We ran r2SCAN meta-GGA on AuV3C2 [P63/mmc] and found that its V 3d PDOS at EF (states/eV/V atom) is 1.37, its Au 5d PDOS at EF (states/eV/Au atom) is 0.30 and its C 2p PDOS at EF (states/eV/C atom) is 0.079.